Computed values

At the r2SCAN+rVV10 level, the 155Gd Mössbauer spectrum of RbGdMnS3 (Cmcm) shows an isomer shift against a source in SmPd3 (Gd) of 0.51 mm/s, a quadrupole coupling (Gd) of 3.86 mm/s, a field gradient Vzz (Gd) of 8.77 ×10²¹ V/m² and a field gradient's asymmetry (Gd) of 0.50.
At the r2SCAN level, CrFe11Si4 (R-3m) shows an electrons per atom (filled shells, Cr 3d) of 5.2, a band centre from the Fermi level (filled shells, Cr 3d) of -2.71 eV, an electrons per atom (filled shells, Fe 3d) of 6.9, a band centre from the Fermi level (filled shells, Fe 3d) of -2.52 eV, an electrons per atom (filled shells, Si 3p) of 3.2 and a band centre from the Fermi level (filled shells, Si 3p) of -4.77 eV.
According to r2SCAN, Ti3Pd4Zn2 (C2/m) has a states at the Fermi level per eV per atom of its element (Ti 3d) of 1.02, a states at the Fermi level per eV per atom of its element (Pd 4d) of 0.19 and a states at the Fermi level per eV per atom of its element (Zn 3d) of 0.011.
At the vdW-DF3-opt2 level, C₆F₈O₄ (P1̄, no. 2) (at 6 GPa) shows a volume of 9.5 Å³ per atom.
At the r2SCAN level, Y₆CdSi₂S₁₄ (P3, no. 143) shows an electron mass (in the ab plane) of 1.1 m_e and an electron mass (along c) of 0.66 m_e.
At the r2SCAN level, GdThTe6 (Amm2) shows a barrier to sliding of 2.04 meV/Å² and a barrier to sliding, at the harder gap if there are two of 2.04 meV/Å².
According to r2SCAN+rVV10, Ba3EuI8 (I4/mmm) has a field gradient Vzz (Eu) of 0.007 ×10²¹ V/m², a field gradient's asymmetry (Eu) of 0.00, a quadrupole coupling size (Eu) of 0.155 MHz, a highest NQR line (Eu) of 0.047 MHz, a field gradient Vzz (I) of 3.38 ×10²¹ V/m² and a field gradient's asymmetry (I) of 0.12.
According to r2SCAN, HfTaIr6 (P4/mmm) has a states at Fermi level with spin-orbit coupling of 0.47 per eV per atom and a cohesive energy with spin-orbit coupling of 7.29 eV/atom.
At the HSE06 level, CsW2(NO2)F14 (P-1) shows a calculated band gap of 6.00 eV.
At the LDA level, Ni₂SnSb (P6̄m2, no. 187) (biaxial ε∥ = -1.2%, (0001) plane) shows a density of states within about 0.2 eV of the Fermi level of 0.492 states/eV per atom and a mean Fermi velocity of 6.461 10⁵ m/s.
At the r2SCAN level, La2RuPd (Amm2) shows a states at the Fermi level per eV per atom of its element (La 5d) of 0.47, a states at the Fermi level per eV per atom of its element (La 4f) of 0.040, a states at the Fermi level per eV per atom of its element (Ru 4d) of 0.28 and a states at the Fermi level per eV per atom of its element (Pd 4d) of 0.074.
According to r2SCAN+rVV10, NiTi₂Te₄ (C2/m, no. 12) has a volume of 22.6 Å³ per atom.